{"compound": "germanium-antimony-selenium glass (14 at.% Ge, 14 at.% Sb and 72 at.% Se)", "method": "r2SCAN+rVV10", "remark": "a learned potential made the glass", "density [g/cm³]": 4.568, "Young's modulus [GPa]": 15.802, "mean coordination": 2.450, "mean bond length [Å]": 2.467, "formation energy [eV/atom]": -0.130}
{"compound": "Si25.5Sr17O36.2N21.3 glass", "method": "a learned potential", "density [g/cm³]": 3.534, "number density [atoms/nm³]": 68.985, "mean coordination of the cations": 5.157}
{"compound": "HoPt4", "space_group": "Imma", "method": "r2SCAN", "density [g/cm³]": 18.51, "energy above competing phases [meV/atom]": 24, "states at Fermi level [per eV per atom]": 0.64}
{"compound": "orthorhombic Cu2TaBaAs3", "space_group": "Pnma", "method": "r2SCAN", "density [g/cm³]": 7.83, "cohesive energy [eV/atom]": 4.37, "states at Fermi level [per eV per atom]": 0.157}
{"compound": "stannite-type ZnAg2GeSe4", "method": "r2SCAN", "density [g/cm³]": 5.597, "mean distance to the nearest neighbour [Å]": 2.465, "lattice constant a [Å]": 5.628, "lattice constant c [Å]": 12.55, "mean distance from Se to its 4 nearest neighbours [Å]": 2.537}
{"compound": "orthorhombic Ti4CO2", "space_group": "Cmmm", "method": "r2SCAN+rVV10", "density [g/cm³]": 5.16, "energy above competing phases [meV/atom]": 63, "cohesive energy [eV/atom]": 6.69, "states at Fermi level [per eV per atom]": 0.63}
{"compound": "Ba7PbCu24O32", "space_group": "Fmmm", "method": "r2SCAN+U", "density [g/cm³]": 5.62, "energy above competing phases [meV/atom]": 22}
{"compound": "rhombohedral Zn7S2Se3Te2", "space_group": "R3m", "method": "r2SCAN", "density [g/cm³]": 5.136, "mean distance to the nearest neighbour [Å]": 2.429, "lattice constant a [Å]": 4.046, "lattice constant c [Å]": 69.36, "mean distance from the Zn site to its 4 nearest neighbours [Å]": 2.481}
{"compound": "monoclinic In4P6O21", "space_group": "C2", "method": "r2SCAN", "density [g/cm³]": 3.84, "energy above competing phases [meV/atom]": 28, "cohesive energy [eV/atom]": 5.12}
{"compound": "CsCo3Ge4", "space_group": "R-3m", "method": "r2SCAN+rVV10", "density [g/cm³]": 6.57, "energy above competing phases [meV/atom]": 115, "cohesive energy [eV/atom]": 4.07, "states at Fermi level [per eV per atom]": 0.32}
{"compound": "monoclinic Au4AgPd", "space_group": "C2/m", "method": "r2SCAN", "remark": "elastically unstable", "density [g/cm³]": 16.2}
{"compound": "amorphous Hf95Zr5 oxide", "method": "r2SCAN+rVV10", "remark": "a learned potential made the glass", "density [g/cm³]": 9.328, "Young's modulus [GPa]": 145.289, "mean coordination of the cations": 6.505, "mean bond length [Å]": 2.107, "formation energy [eV/atom]": -3.728}
{"compound": "orthorhombic Fe2SBr2", "space_group": "Fmm2", "method": "r2SCAN", "density [g/cm³]": 4.64, "energy above competing phases [meV/atom]": 24, "cohesive energy [eV/atom]": 3.62}
{"compound": "SrMnVO5", "space_group": "Pbam", "method": "r2SCAN", "density [g/cm³]": 4.64, "energy above competing phases [meV/atom]": 42, "cohesive energy [eV/atom]": 5.68}
{"compound": "arsenic-tellurium glass (38 at.% As and 62 at.% Te)", "method": "r2SCAN+rVV10", "density [g/cm³]": 5.448, "Young's modulus [GPa]": 19.862, "mean coordination": 2.503, "mean bond length [Å]": 2.685, "formation energy [eV/atom]": 0.121}
{"compound": "CuC6N5H4", "space_group": "P-1", "method": "r2SCAN+rVV10", "density [g/cm³]": 2.19, "energy above competing phases [meV/atom]": 272, "cohesive energy [eV/atom]": 5.11}
{"compound": "Hf20.7Al10.5Ti3.9O64.9 glass", "method": "r2SCAN+rVV10", "remark": "a learned potential made the glass", "density [g/cm³]": 7.25}
{"compound": "Co3Sn3As4", "space_group": "Pc", "method": "r2SCAN+rVV10", "density [g/cm³]": 7.76, "energy above competing phases [meV/atom]": 49, "cohesive energy [eV/atom]": 3.90, "states at Fermi level [per eV per atom]": 0.36}
{"compound": "rhombohedral Cu3NiMg2", "space_group": "R-3m", "method": "r2SCAN", "density [g/cm³]": 6.04, "energy above competing phases [meV/atom]": -1, "cohesive energy [eV/atom]": 3.43, "states at Fermi level [per eV per atom]": 0.32}
{"compound": "ZrI2", "space_group": "P63/mmc", "method": "r2SCAN+rVV10", "density [g/cm³]": 6.15, "energy above competing phases [meV/atom]": 27, "cohesive energy [eV/atom]": 3.98}
{"compound": "Ru2WO7", "space_group": "Cmmm", "method": "r2SCAN+rVV10", "density [g/cm³]": 6.50, "energy above competing phases [meV/atom]": 318, "cohesive energy [eV/atom]": 5.53, "states at Fermi level [per eV per atom]": 0.29}
{"compound": "CsCl-type NpAs", "space_group": "Pm-3m", "method": "PBEsol", "density [g/cm³]": 12.81, "mean distance to the nearest neighbour [Å]": 2.973, "lattice constant a [Å]": 3.433, "mean distance from the As site to its 10 nearest neighbours [Å]": 3.065}
{"compound": "HgBeTe2", "space_group": "P42/m", "method": "r2SCAN+rVV10", "density [g/cm³]": 5.98, "energy above competing phases [meV/atom]": 118, "cohesive energy [eV/atom]": 2.60}
{"compound": "rhombohedral Ba3GeO5", "space_group": "R3m", "measured": "Ba3GeO5 (tetragonal): density 5.79 g/cm³", "method": "r2SCAN", "density [g/cm³]": 5.39}
{"compound": "rhombohedral Co7H", "space_group": "R-3m", "method": "r2SCAN", "density [g/cm³]": 8.77, "cohesive energy [eV/atom]": 4.40, "states at Fermi level [per eV per atom]": 0.53}
{"compound": "CaRh2O4", "space_group": "Pnma", "method": "r2SCAN", "density [g/cm³]": 6.79, "energy above competing phases [meV/atom]": -45, "cohesive energy [eV/atom]": 5.14}
{"compound": "NdNiGa", "space_group": "P4/nmm", "method": "r2SCAN", "density [g/cm³]": 7.47, "states at Fermi level [per eV per atom]": 0.666}
{"compound": "monoclinic Ni3Fe3B2", "space_group": "P21", "method": "r2SCAN", "density [g/cm³]": 7.88, "energy above competing phases [meV/atom]": 66, "cohesive energy [eV/atom]": 5.21, "states at Fermi level [per eV per atom]": 0.56}
{"compound": "orthorhombic CrHfB4", "space_group": "Cmmm", "method": "PBEsol", "density [g/cm³]": 8.70, "energy above competing phases [meV/atom]": 42, "states at Fermi level [per eV per atom]": 0.30}
{"compound": "tetragonal Ga4Pd3NiLa2", "space_group": "P-4m2", "method": "r2SCAN", "remark": "elastically unstable", "density [g/cm³]": 8.11}
{"compound": "tetragonal Ga4Zn", "space_group": "P4/mmm", "method": "r2SCAN", "density [g/cm³]": 6.18}
{"compound": "hexagonal NbTi2CN2", "space_group": "P63mc", "method": "r2SCAN", "density [g/cm³]": 6.28, "energy above competing phases [meV/atom]": 35, "cohesive energy [eV/atom]": 6.97, "states at Fermi level [per eV per atom]": 0.51}